Computed values

Crystal & Symmetry & Case & Theory & Remark & Result \\
\hline
CsNa2LaI6 & R3 & - & AM05 & doubtful: it includes the strain energy of another functional's geometry & formation energy -1.48 eV/atom \\
CaMn$_{0.5}$Ti$_{0.5}$O$_{3}$ & Pnma & random solid solution & hybrid DFT (HSE06) & - & calculated band gap 2.82 eV \\